First-principles data

- SrZrTeO6 [P312, no. 149], pressurized to 6 GPa: HLE17 me* 0.80 m0
- Gd3MoO7 [P212121, no. 19]: r2SCAN+U elastic constant C11 154 GPa, elastic constant C12 79.5 GPa, elastic constant C13 64.4 GPa, elastic constant C22 260 GPa, elastic constant C23 135 GPa, elastic constant C33 220 GPa
- RaThN2 [P63/mmc, no. 194]: DFT-r2SCAN principal component of the electric field gradient at the radium site -66.3 ×10²¹ V/m², ηQ(Ra) 0.00, principal component of the electric field gradient at the thorium site 43.7 ×10²¹ V/m², ηQ(Th) 0.00, Th quadrupolar coupling constant CQ (absolute value) 3288 MHz, max. NQR freq. (Th) 986 MHz
- V2Ni8Ge [C2/m]: DFT-r2SCAN partial DOS of V 3d states at EF per eV and V atom 1.23, partial DOS of Ni 3d states at EF per eV and Ni atom 0.64, partial DOS of Ge 4s states at EF per eV and Ge atom 0.062, partial DOS of Ge 4p states at EF per eV and Ge atom 0.24
- Nb2W3Mo4 [P-3m1, no. 164], (10-10) surface, 7.7 Å slab: DFT-PBEsol work function 4.1 eV
- Mg8Pd2Ag [C2/m]: DFT-r2SCAN resistivity–mean free path product along the worst axis 16.2 ×10⁻¹⁶ Ω m²
- Au3NbTe4 [P-43m], Co on Nb's site: r2SCAN+rVV10 with HSE06 band edges emission FWHM at 300 K for hole capture in charge state -2 0.25 eV
- BaAgAl6 [P4/mmm, no. 123]: PET-OMAD-S (machine-learned potential) wavenumber of the lowest-lying optical phonon at the Brillouin zone centre (negative if imaginary) 62.72 cm⁻¹